crystal  space group  functional  cell volume (30 atoms) [Å³]  volume per atom [Å³]
Cs$_{3}$RbV$_{2}$Br$_{9}$ (cesium rubidium vanadium bromide)  C2/m  r²SCAN+U+rVV10  1046  34.87